r2SCAN with HSE06 band edges predicts that antisite Rb on the Y sublattice in RbYO2 (rubidium yttrium oxide) (R-3m, No. 166) (remark: further charges may be stable) has a (-1/-2) double acceptor level above the valence band of 1.71 eV and a (-1/-2) double acceptor level below the conduction band of 3.45 eV. r2SCAN+rVV10 predicts that C6H6N2O (P21/c, No. 14) has a nearest-neighbour H–N distance of 1.02 Å, a nearest-neighbour C–H distance of 1.08 Å, a nearest-neighbour C–O distance of 1.25 Å, a nearest-neighbour C–N distance of 1.33 Å and a minimum C–C interatomic distance of 1.39 Å. r2SCAN+rVV10 gives K4TlAt5 (I4/mmm, No. 139) a 3p orbital population per K atom (occupied states) of 6.0, a DOS-weighted average of E − E_VBM over occupied K 3p states of -13.32 eV, a 6s orbital population per Tl atom (occupied states) of 2.0, a DOS-weighted average of E − E_VBM over occupied Tl 6s states of -4.30 eV, a 6p orbital population per Tl atom (occupied states) of 1.0 and a DOS-weighted average of E − E_VBM over occupied Tl 6p states of -2.62 eV. r2SCAN+rVV10 predicts that Hf2VTe4 (C2/m) has a G-modulus of 41.2 GPa, an E of 101 GPa, a lateral contraction ratio ν of 0.22, a theoretical density of 8.50 g/cc, a B of 60.6 GPa and a universal anisotropy factor AU of 0.51. r2SCAN, harmonic predicts that Ru3Zn2Si2 (ruthenium zinc silicide) (I4/mmm, No. 139) has a softest optical mode frequency at the Γ point (r2SCAN, negative for an unstable mode) of -16 cm⁻¹, a highest zone-centre mode frequency from r²SCAN, neglecting LO–TO splitting of 402 cm⁻¹, a r2SCAN frequency of the softest cell-doubling mode (imaginary shown as negative) of -146 cm⁻¹, a r2SCAN most negative phonon frequency (0 if no imaginary modes) of -146 cm⁻¹ and a maximum phonon frequency (r2SCAN) of 402 cm⁻¹. DFT (r2SCAN) gives AlB2-type NbB2 (P6/mmm, No. 191) a r2SCAN square-wire resistivity ρ (w = 8 nm, T = 300 K, any SOC correction included) of 17.4 μΩ·cm, a r2SCAN Drude scattering time τ of electrons at room temperature, including any SOC correction of 6.6 fs, a ρph(77 K) from Ziman's formula (r2SCAN, with any SOC correction) of 0.95 μΩ·cm, a Drude plasma energy at the r2SCAN level, with any correction for the spin-orbit interaction of 8.66 eV, a temperature coefficient of the phonon-limited resistivity at room temperature (r2SCAN, with any spin-orbit correction) of 0.437 % per K and a r2SCAN electrical resistivity anisotropy ratio (max/min, including any SOC correction) of 1.01. DFT (r2SCAN) predicts that Mg2CoRh5B2 (magnesium cobalt rhodium boride) (P4/mbm, No. 127) has a normalized volume derivative of the magnetic moment, (V/M)(dM/dV) of 0.31 and a B of 197 GPa. DFT (r2SCAN) predicts that Sc2ZnO4 (scandium zinc oxide) (R3m, No. 160) has a lowest ω_opt(Γ) (< 0 if imaginary) of 96.61 cm⁻¹, an isotropic average of the lattice thermal conductivity tensor at room temperature of 7.691 W m⁻¹ K⁻¹, a lattice thermal conductivity perpendicular to the c axis at room temperature of 8.478 W m⁻¹ K⁻¹, a κL,c(300 K) of 6.115 W m⁻¹ K⁻¹ and an average lattice thermal conductivity of the isotopically pure crystal at room temperature of 7.761 W m⁻¹ K⁻¹. DFT (r2SCAN) predicts that PtInGa (Pnma) has a density of states at the Fermi energy of 0.38 per eV per atom. PET-OMAD-S+D3(BJ) (machine-learned potential) gives BaSeWO6 (P3, No. 143) a cell volume per atom of 15 Å³ per atom. HSE06 + SOC gives p-type conduction in WSeS (P-3m1, No. 164) a Seebeck coefficient S at T = 900 K and doping concentration 1e+18 cm⁻³ of 458 μV K⁻¹, a Seebeck coefficient S at T = 900 K and doping concentration 1e+19 cm⁻³ of 394 μV K⁻¹, a Seebeck coefficient S at T = 900 K and doping concentration 1e+20 cm⁻³ of 206 μV K⁻¹ and a Seebeck coefficient S at T = 900 K and doping concentration 1e+21 cm⁻³ of 75 μV K⁻¹. DFT (r2SCAN) gives HgWO4 (mercury tungsten oxide) (C2/c, No. 15) (300 K) a phonon frequency at 50% of cumulative κ_lat (grain size 100 nm) of 59 cm⁻¹ and a phonon frequency at 90% of cumulative κ_lat (grain size 100 nm) of 318 cm⁻¹.